Crystal & Space group & Functional & Magnetization M [μB/atom] \\
\hline
Ti2BN & Cmcm & r2SCAN & 0.00 \\